Calculated properties

With AM05, we obtain for La2SiO5 (C2/c) (-1.5% biaxial strain in the (001) plane) a mean electron effective mass of 0.84 m_e.

Calculations on trigonal RbMnSbCl6 (P312, No. 149) with r²SCAN+U+rVV10 yield a mean electron effective mass of 2.00 m_e.

Calculations on trigonal GdCrTeO6 (P-31c, No. 163) with r²SCAN+U yield a mean electron effective mass of 1.50 m_e.

With HISS, we obtain for borazine (BNH2) (at 2 gigapascals) a mean electron effective mass of 1.25 m_e.

With r²SCAN+rVV10, we obtain for monoclinic CuTe2Cl (P21/c, No. 14) a mean electron effective mass of 0.72 m_e.

Calculations on monoclinic InRhCl6 (C2, No. 5) with r²SCAN+rVV10 yield a mean electron effective mass of 2.90 m_e.

Calculations on C32H30N4O4 (P-1) with r²SCAN+rVV10 yield a mean electron effective mass of 15.00 m_e.

With r²SCAN+rVV10, we obtain for orthorhombic Pb2Cu3O2(NO3)2(SeO3)2 (Cmc21, No. 36) a mean electron effective mass of 2.40 m_e.

Calculations on K2SrNi(NO2)6 (Fm-3) with r²SCAN+U yield a mean electron effective mass of 7.60 m_e.

Calculations on Tl4ScPu3S8 (R-3m) with r²SCAN+rVV10 yield a mean electron effective mass of 9.60 m_e.

With DFT (LDA), we obtain for orthorhombic CFN (Pmmn, No. 59) a mean electron effective mass of 1.31 m_e.

Calculations on monoclinic Ba2FeN2 (C2/m, No. 12) with DFT (r2SCAN) yield a mean electron effective mass of 0.60 m_e.